nickel hexafluoroantimonate (001) (space group P-1, no. 2), terminated by F over F, F and Sb, from the bulk band edges / r2SCAN+U+rVV10 / valence band maximum below the vacuum level 10.75 eV